crystal, space group, case, method, remark, result
Ba2AgAu3, No. 69, -, r²SCAN, -, elastic stiffness C11 49.7 GPa; elastic stiffness C12 30.5 GPa; elastic stiffness C13 30.5 GPa; elastic stiffness C22 88.7 GPa; elastic stiffness C23 58.0 GPa; elastic stiffness C33 89.0 GPa
4H-silicon carbide, -, carbon monovacancy, HSE, -, double acceptor level (-2/-1) above E_v 2.74 eV; double acceptor level (-2/-1) below E_c 0.40 eV
cubic YNiBi(110) grown on orthorhombic Sb2S3(100), -, -, r2SCAN+rVV10 with HSE06 band edges, -, valence band offset ΔE_v (positive if lower in the substrate) 1.04 eV; conduction band offset ΔE_c (positive if lower in the substrate) -0.52 eV
molybdenum dibromide dioxide (MoO2Br2), No. 9, -, r2SCAN+rVV10, -, frequency of the lowest Γ-point optical mode (negative values denote imaginary frequencies) 50.16 1/cm
C8H16N4S2, No. 2, -, r2SCAN+rVV10, -, energy separation between the two highest valence bands 0.00 eV
RhInSb2, No. 14, -, r2SCAN+rVV10, -, mass density 8.24 g/cm³; formation energy with respect to competing phases 54 meV per atom; E_coh 3.89 eV/atom; Fermi-level density of states 0.18 per eV per atom
Hf3Co8Au, No. 156, -, r²SCAN, -, 5d-projected local density of states at the Fermi level per eV per hafnium atom 0.63; 3d-projected local density of states at the Fermi level per eV per cobalt atom 1.11; 5d-projected local density of states at the Fermi level per eV per gold atom 0.11
Sc3MgIr2, No. 123, -, r²SCAN, -, EFG tensor eigenvalue V_zz for Mg -0.97 ×10²¹ V/m²; EFG asymmetry (Mg) 0.00; magnitude of the Mg quadrupole coupling constant 4.66 MHz; highest-frequency Mg NQR line 1.40 MHz
KZnPdCl6, C2, -, r2SCAN+rVV10 shifted to the HSE06 gap, -, calculated excess of the optical onset over the energy gap 0.06 eV; energy at which direct absorption first reaches 10 per micrometre 3.05 eV; 589 nm absorption coefficient due to k-conserving transitions 1.1 per μm; ideal PCE at 0.5 μm absorber thickness (direct transitions only) 10.8 %
a-Ti14.1Hf9.7W4.7Ta2.8O68.7, -, -, r2SCAN+rVV10, a learned potential made the glass, average BEC of Hf 5.44 e; average BEC of O -2.51 e; average BEC of Ta 6.04 e; average BEC of Ti 5.09 e; average BEC of W 6.40 e
Ca2EuP2, No. 164, -, r2SCAN+U, -, mean Eu spin moment together with the spin it induces in its surroundings 6.98 μ_B
ZrC5H5Br3, P-1, -, r2SCAN+rVV10 shifted to the HSE06 gap, -, n(589 nm) at 45° from the b axis 2.03; n(589 nm) at 25° from the a axis 2.08; 589 nm refractive index for polarization 43° off the c-axis 2.09
α-silver gallium oxide, -, carbon-on-oxygen substitution, r2SCAN with HSE06 band edges, further charges may be stable, unpaired electron number in the q = +4 state 0.00; unpaired electron number in the q = +3 state 1; unpaired electron number in the q = +1 state 3; unpaired electron number in the q = 0 state 2; unpaired electron number in the q = -1 state 1
Ca2YbBN3, No. 123, -, r²SCAN, -, net magnetic moment μ 0.00 μ_B/atom
K2AuP, No. 63, -, r2SCAN+rVV10, -, formation energy relative to the convex hull 0.0 meV per atom; E_coh 2.88 eV/atom; mass density 4.67 g/cm³; spin-orbit-corrected formation energy per atom -0.578 eV/atom
CdHgSeTe, No. 156, -, MS2, doubtful: it includes the strain energy of another functional's geometry, formation energy per atom -0.31 eV/atom